Calculated properties

Be-doped cubic BN (10^18.5 cm⁻³) grown at 1700 °C with an anion share of 1 | Our DFT code (r2SCAN) (remark: in holes, at the solubility limit) | log10 of the doping limit per cm³: 19.56
Ge:Al (N_Al = 10^20 cm⁻³, T$_{growth}$ = 850 °C) | VASP (PBEsol) (remark: in holes, at the solubility limit) | log10 of the doping limit per cm³: 20.77